First-principles data

formula & symmetry & system & theory & magnetization M [μB per atom] \\
\hline
monoclinic Ti$_{4}$PtIn & C2/m & - & r2SCAN & 0.00 \\
triclinic Na$_{3}$TiP$_{3}$O$_{9}$N & P1 & - & r2SCAN+U & 0.06 \\
cubic WIrCoCu & F$\bar{4}$3m & under an applied pressure of 6 GPa & PBEsol+SOC & 0.25 \\
iseite (Mn$_{2}$Mo$_{3}$O$_{8}$) & - & - & BEEF-vdW & 0.00 \\